Simulation summary

Q: What does GGA-PBEsol give for Cu2MgSSnTe3 (Cm, monoclinic)?
A: The cell volume is 428.6 Å³ and the number of atoms in the cell is 16.

Task: estimate the r²SCAN result for O8Si3Zn2 (P4_332, cubic).
Answer: unit cell volume (52 atoms) 495.6 Å³

Q: What does r²SCAN give for MgFePt6 (P4/mmm)?
A: The volume of the conventional unit cell is 119.3 Å³ and the number of atoms in the cell is 8.

Task: estimate the r²SCAN result for BeS5Zn4 (I-4m2, tetragonal).
Answer: cell volume (Z = 2) 369.6 Å³

Task: estimate the PET-MAD-S 1.6 (machine-learned potential) result for AlSe4W (C2/m, monoclinic).
Answer: volume of the unit cell (Z = 4) 521.9 Å³ and volume per atom 21.75 Å³

Q: What does PET-OMat-S (machine-learned potential) give for CuGaN2Ti4 (P-6m2, hexagonal)?
A: The cell volume V (8 atoms) is 103.1 Å³.

Task: estimate the r²SCAN result for AsCa5In2 (I4/mcm, tetragonal).
Answer: unit cell volume (32 atoms) 968.3 Å³

Task: estimate the MACE-MPA-0 (machine-learned potential) result for O9Pb3Ti2Zr (P4mm, tetragonal).
Answer: unit cell volume (Z = 1) 221.0 Å³ and volume per atom 14.74 Å³